{"formula": "tetragonal TiRh", "sg": "P4/mmm", "xc": "BLYP", "total magnetic moment [μB per formula unit]": 0.00}
{"formula": "gamma′-tetranickel nitride", "xc": "r2SCAN meta-GGA", "total magnetic moment [μB per formula unit]": 0.84}
{"formula": "rhombohedral MgMoCl6", "sg": "R-3", "xc": "DFT (PBEsol)", "remark": "another spin order may be lower", "total magnetic moment [μB per formula unit]": 2.0}
{"formula": "cubic barium hexachloroplatinate (BaPtCl6)", "sg": "F-43m", "xc": "r2SCAN meta-GGA", "total magnetic moment [μB per formula unit]": 0.00}
{"formula": "monoclinic CuGeAsTe", "sg": "P2/m", "xc": "r2SCAN+rVV10", "total magnetic moment [μB per formula unit]": 0.00}
{"formula": "rhombohedral BaSrO2", "sg": "R-3m", "xc": "r2SCAN meta-GGA", "total magnetic moment [μB per formula unit]": 0.00}
{"formula": "orthorhombic potassium ferrate (K2FeO4)", "sg": "Pnma", "xc": "r2SCAN+U", "remark": "the magnetic order is undecided", "total magnetic moment [μB per formula unit]": 0.00}
{"formula": "FeRhPd", "sg": "P4/nmm", "xc": "DFT (PBEsol)", "remark": "another spin order may be lower", "total magnetic moment [μB per formula unit]": 3.11}
{"formula": "orthorhombic lead zirconate (PbZrO3)", "sg": "Pnma", "xc": "r2SCAN+rVV10", "total magnetic moment [μB per formula unit]": 0.00}
{"formula": "cubic Laves phase YCo2", "sg": "Fd-3m", "xc": "DFT (PBEsol)", "total magnetic moment [μB per formula unit]": 1.65}
{"formula": "orthorhombic RhC4N2H4Br2", "sg": "Cmmm", "xc": "HSE06 hybrid DFT", "remark": "another spin order may be lower", "total magnetic moment [μB per formula unit]": 1.00}
{"formula": "monoclinic Ir3Ge2Te", "sg": "P2_1/c", "xc": "r2SCAN+rVV10", "total magnetic moment [μB per formula unit]": 0.00}
{"formula": "cubic Fe3Zn", "sg": "Pm-3m", "xc": "HSE06 hybrid DFT", "total magnetic moment [μB per formula unit]": 8.80}
{"formula": "cubic Fe7Ni", "sg": "Im-3m", "xc": "r2SCAN meta-GGA", "total magnetic moment [μB per formula unit]": 19.58}
{"formula": "rhombohedral IrCo2PtAl4", "sg": "R-3m", "xc": "MS-B86bl", "remark": "another spin order may be lower", "total magnetic moment [μB per formula unit]": 1.82}
{"formula": "tetragonal Sr20Au7AlO32", "sg": "I-42m", "xc": "r2SCANh", "total magnetic moment [μB per formula unit]": 0.00}